r²SCAN+U+rVV10 run on Ni(NH2SO3)2·4H2O (space group #2) finished: mean Bader effective charge QB of N = -1.33 e, mean Bader effective charge QB of H = 0.59 e, mean Bader effective charge QB of Ni = 1.37 e, mean Bader effective charge QB of S = 3.85 e, mean Bader effective charge QB of O = -1.35 e
HSE06 with spin-orbit coupling where it matters, at 300 K run on Be2 Hg1 Te4 Zn1 (space group #82) finished: valence-band DOS effective mass md* from HSE06 = 0.42 m_0, electron density-of-states effective mass (HSE06) = 0.54 m_0
DFT (r2SCAN) run on SrCo2GeN (space group Cmcm) finished: DOS at EF = 0.37 per eV per atom
DFT (r2SCAN) run on Ag1 Ba2 Mg2 (space group #15) finished: normalized volume derivative of the magnetic moment, (V/M)(dM/dV) = 1.12